First-principles data

PBEsol predicts that hexagonal Rh3Al intermetallic (P6_3/mmc) has a phonon-limited in-plane resistivity ρab at 300 K of 32.46 μΩ·cm, a phonon-limited electrical resistivity ρc at 300 K of 34.90 μΩ·cm, a λep of 0.374 and an electron mean free path (EMFP) at 300 K of 4.749 nm.

r²SCAN gives rhombohedral hafnium tantalum nitride (Hf2TaN2) (R-3m) a phonon-limited in-plane resistivity ρab at 300 K of 70.50 μΩ·cm, a phonon-limited electrical resistivity ρc at 300 K of 24.66 μΩ·cm, a λep of 1.013 and an electron mean free path (EMFP) at 300 K of 3.063 nm.

r²SCAN predicts that trigonal hafnium niobium gallium carbide (HfNbGaC) (P-3m1) has a phonon-limited in-plane resistivity ρab at 300 K of 40.02 μΩ·cm, a phonon-limited electrical resistivity ρc at 300 K of 39.30 μΩ·cm, a λep of 0.342 and an electron mean free path (EMFP) at 300 K of 7.207 nm.

r²SCAN gives tetragonal Ti4WZn3 intermetallic (P4/mmm) a phonon-limited in-plane resistivity ρab at 300 K of 29.96 μΩ·cm, a phonon-limited electrical resistivity ρc at 300 K of 82.89 μΩ·cm, a λep of 0.298 and an electron mean free path (EMFP) at 300 K of 5.087 nm.